Computed values

Crystal	Space group	Theory	Result
Ni4AuCuSn2	R-3m	PW91	unit cell volume (hexagonal axes, Z = 3) 343.1 Å³; volume per atom 14.30 Å³
Al3PSb2	Imm2	r²SCAN	unit cell volume (12 atoms) 313.7 Å³
7M weberite Ca2Ta2O7	-	revPBE	unit cell volume 4164 Å³; number of formula units Z 28; volume per atom 13.52 Å³
TiRu2Al3	P4/mmm	PET-OMat-S (machine-learned potential)	unit cell volume 87.42 Å³; number of atoms in the cell 6
Cs4MnW4Tc3O18F6	P1	r2SCAN+U	unit cell volume (Z = 1) 565.2 Å³
CoAl2Si2	C2/m	GGA-PBEsol	unit cell volume 280.5 Å³; number of atoms in the cell 20
BaSrZrTiO6	F-43m	GGA-PBE	unit cell volume 547.0 Å³; number of formula units Z 4
Ba2CuO2I2	I4/mmm	r2SCAN+rVV10	unit cell volume 352.4 Å³; number of formula units Z 2
Ca3P2	P-3m1	PET-OMat-S (machine-learned potential)	unit cell volume (5 atoms) 133.5 Å³; volume per atom 26.69 Å³
Ga4AlAs2P2Sb	Cm	SevenNet-l3i5 (machine-learned potential)	unit cell volume (20 atoms) 470.9 Å³
MgSbSe2I	C2/m	MACE-MPA-0 (machine-learned potential)	unit cell volume 578.0 Å³; number of atoms in the cell 20
TiCr2O6	P-31m	r²SCAN	unit cell volume 86.96 Å³; number of atoms in the cell 9
D022 VAl3	-	r²SCAN	unit cell volume 115.3 Å³; number of formula units Z 2
HfVCrC	P4/nmm	r²SCAN	unit cell volume 106.9 Å³; number of atoms in the cell 8
GeVAsO6	P312	GGA-PBEsol	unit cell volume (9 atoms) 98.42 Å³
Tl9BiTe6	I4/m	r2SCAN+rVV10	unit cell volume (32 atoms) 1038 Å³